Simulation summary

r2SCAN+rVV10 gives CaLaRu4B4 (space group P4/mmm) a cell volume V of 156.3 Å³ and a number of formula units Z of 1. PET-MAD-S 1.6 (machine-learned potential) predicts that Cd3Hg3S3TeSe2 (space group P31m) has a unit cell volume of 341.5 Å³, a number of formula units Z of 1 and a volume per atom of 28.46 Å³. r2SCAN+D3(BJ)-ATM gives Ti3O (space group Cmmm) a volume of the conventional unit cell of 105.6 Å³ and a number of atoms in the cell of 8. HSE gives Fe3GaSn2 (space group P6/mmm) a unit cell volume of 107.6 Å³ and a number of formula units Z of 1. r²SCAN predicts that Li2SnS3 (space group Imm2) has a unit cell volume (12 atoms) of 264.4 Å³ and a volume per atom of 22.04 Å³. PET-OMAD-S (machine-learned potential) predicts that LuB (space group P2_1/m) has a volume of the unit cell (Z = 2) of 62.69 Å³. rev-vdW-DF2 predicts that Mo6AlSi (space group Pm-3) has a conventional cell volume of 118.8 Å³ and a number of atoms in the cell of 8. MACE-MPA-0 (machine-learned potential) predicts that ordered Mn3Si0.5Ge0.5C (space group I-42m) has a cell volume V of 215.2 Å³ and a number of atoms in the cell of 20. GFN1-xTB (tight binding) predicts that CoNi3Si8 (space group Cmmm) has a volume of the conventional unit cell of 349.0 Å³ and a number of atoms in the cell of 24. r2SCAN+U predicts that NiHfSi2O7 (space group C2) has a cell volume (Z = 2) of 249.5 Å³. GGA-PBEsol predicts that Na3H2F (space group Immm) has a cell volume of 158.7 Å³, a number of formula units Z of 2 and a volume per atom of 13.23 Å³. N12-SX gives tantalum phosphide (space group I4_1md) a unit cell volume of 125.5 Å³ and a number of formula units Z of 4. r2SCANh gives Ag16BiTa15O48 (space group R-3) a cell volume (hexagonal axes) of 2906 Å³ and a number of formula units Z of 3. r²SCAN predicts that Nb3S (space group Pm-3n) has a cell volume (8 atoms) of 129.1 Å³. OFR2 predicts that BaPt3Si2 (space group P6/mmm) has a unit cell volume (6 atoms) of 110.0 Å³. PET-OMat-S (machine-learned potential) gives Ti2Ge (space group I4/mcm) a cell volume (12 atoms) of 196.8 Å³. r²SCAN predicts that LiBa3RuNb4O15 (space group Cm) has a unit cell volume (48 atoms) of 634.6 Å³. LDA+SOC predicts that Th2As2Se (space group P-3m1) has a volume of the unit cell (5 atoms) of 130.0 Å³. LDA gives MgHg5Se4Te2 (space group P3m1) a cell volume of 354.9 Å³, a number of atoms in the cell of 12 and a volume per atom of 29.57 Å³. r²SCAN predicts that LiMnF4 (space group P2_1/c) has a unit-cell volume (Z = 2) of 130.6 Å³. r²SCAN gives Mo7Mn (space group Im-3m) a unit cell volume (Z = 2) of 245.6 Å³ and a volume per atom of 15.35 Å³. GGA-PBE gives SmTl (space group Cmcm) a unit cell volume (16 atoms) of 468.5 Å³. r2SCAN+SOC gives TaMo2SiC4 (space group P3m1) a cell volume of 100.1 Å³ and a number of formula units Z of 1. r2SCANh gives Y2In2GaN5 (space group R-3m) a unit cell volume (hexagonal axes, Z = 3) of 379.2 Å³. r2SCAN+rVV10 predicts that SnPbW2S8 (space group P1) has a volume of the unit cell of 260.5 Å³ and a number of formula units Z of 1. r²SCAN gives Zr5HgCdPbB8 (space group P3m1) a unit-cell volume (Z = 1) of 217.4 Å³. r²SCAN gives NiWSe4 (space group P2/c) a unit cell volume (Z = 2) of 230.8 Å³. GGA-PBE predicts that CuAu-ordered GaAlAs2 (space group P-4m2) has a unit cell volume of 94.66 Å³, a number of formula units Z of 1 and a volume per atom of 23.66 Å³. GGA-PBEsol gives K2VBr6 (space group Fm-3m) a volume of the unit cell of 1049 Å³ and a number of atoms in the cell of 36. r²SCAN predicts that BeZn3S4 (space group R3m) has a cell volume (hexagonal axes) of 438.8 Å³ and a number of formula units Z of 3. r2SCAN+rVV10 gives Cs3CoO3F (space group P2_1/m) a volume of the unit cell of 373.3 Å³ and a number of formula units Z of 2. r2SCAN+rVV10 predicts that ErW(CN)8·4H2O (space group P4/nmm) has a unit-cell volume of 828.6 Å³ and a number of formula units Z of 2.